crystal  symmetry  method  result
tetragonal HfN3Ti2  I4/mmm  PBEsol  conventional cell volume 121.4 Å³; number of atoms in the cell 12; volume per atom 10.12 Å³
tetragonal Al4LaPd5  P4/mmm  r²SCAN  unit-cell volume (10 atoms) 159.0 Å³
monoclinic C6Hf2Si3Ti  Cm  PET-MAD-S 1.6+D3(BJ) (machine-learned potential)  unit cell volume 299.2 Å³; number of atoms in the cell 24
NaCaCO3F  P-6m2  PBEsol  conventional cell volume (Z = 1) 92.99 Å³; volume per atom 13.28 Å³
antiperovskite OSnSr3  -  MS0  cell volume V 137.8 Å³; number of atoms in the cell 5
monoclinic O6ReW  C2  r²SCAN  cell volume (32 atoms) 534.1 Å³
orthorhombic GeNi2P  Pbcm  r²SCAN  unit-cell volume (16 atoms) 207.4 Å³
cubic InPt7  Fm-3m  r²SCAN  volume of the unit cell (Z = 4) 502.8 Å³
trigonal Cd3HgS3Se  P3m1  optB88-vdW  cell volume V 220.6 Å³; number of atoms in the cell 8
hexagonal BBeNZr2  P-6m2  r²SCAN  unit-cell volume (Z = 1) 60.00 Å³; volume per atom 12.00 Å³
tetragonal BBeFe4Si2  I4/mcm  r²SCAN  unit cell volume (32 atoms) 321.9 Å³
cubic Br6Rb2Te  -  HSEsol  unit cell volume (Z = 4) 1230 Å³
Ca3Ni2O5  Immm  PET-OMat-S (machine-learned potential)  volume of the conventional unit cell 246.1 Å³; number of formula units Z 2
tetragonal AlLa2Pd  P4/mmm  PBEsol  unit cell volume 98.18 Å³; number of formula units Z 1
zinc-blende CdSe  F-43m  AM05  unit cell volume (8 atoms) 227.5 Å³; volume per atom 28.44 Å³
cubic InN  F-43m  PBEsol  unit-cell volume (8 atoms) 124.0 Å³; volume per atom 15.50 Å³
triclinic Ba7Li2O40P12Sn2  P-1  PBEsol  volume of the unit cell 909.1 Å³; number of formula units Z 1; volume per atom 14.43 Å³
monoclinic As4BrNaS6  C2/m  HSE06+D3  conventional cell volume (Z = 2) 581.5 Å³
rhombohedral K3P2PbRb  R3m  r²SCAN  unit cell volume (hexagonal axes) 830.4 Å³; number of formula units Z 3
tetragonal SrC2  I4/mmm  PBE  volume of the conventional unit cell (Z = 2) 115.7 Å³
orthorhombic GeMg2O4  Cmc2_1  SCAN+rVV10  unit cell volume 259.3 Å³; number of atoms in the cell 28
tetragonal Au4Cd2La  I4/mmm  r²SCAN  cell volume V (14 atoms) 291.2 Å³
U2PtC2  I4/mmm  PBEsol  conventional cell volume (Z = 2) 150.0 Å³
tetragonal CuPtS2  P4_2/m  r2SCAN+rVV10  unit cell volume 267.5 Å³; number of atoms in the cell 16; volume per atom 16.72 Å³
Na2Sn(CO3)(SO4)  P21/m  r²SCAN  conventional cell volume (24 atoms) 353.8 Å³; volume per atom 14.74 Å³
Y4Ni3PdSi2  Cm  PET-OMat-S (machine-learned potential)  cell volume 371.5 Å³; number of formula units Z 2
tetragonal GdSc4  I4/mmm  r²SCAN  volume of the unit cell (10 atoms) 264.9 Å³
tetragonal AgCl4K  I4/mcm  PBE  unit cell volume 745.9 Å³; number of formula units Z 4; volume per atom 31.08 Å³
sederholmite (NiSe)  -  PBEsol  volume of the conventional unit cell (4 atoms) 58.99 Å³
CsCl-type InNi  -  PET-OMAD-S (machine-learned potential)  unit cell volume (2 atoms) 29.83 Å³; volume per atom 14.92 Å³
orthorhombic CoMnO4Zn  Imma  r2SCAN+U  unit cell volume (28 atoms) 281.4 Å³
monoclinic BiCa2NbO6  C2/m  PBEsol  cell volume V (20 atoms) 275.4 Å³; volume per atom 13.77 Å³